- As3 In5 Se3 (Pmm2), absolute temperature 600 K: r2SCAN+rVV10 lattice thermal conductivity along the a axis 1.8 W/m-K, κL,b 0.94 W/m-K, lattice thermal conductivity along the c axis 1.2 W/m-K
- Ga1 In1 Te4 Zn1 (I4̄), absolute temperature 300 K: r2SCAN+rVV10 κ_lat 4.2 W/m-K, isotopically pure κph 4.3 W/m-K, lattice thermal conductivity including grain-boundary scattering (100 nm grains) 2.3 W/m-K, lattice thermal diffusivity αL 3.4 mm²/s, heat capacity at constant volume (Cv) 1.25 MJ/(m³ K), anharmonic linewidth/frequency (heat-capacity-weighted, %) 0.97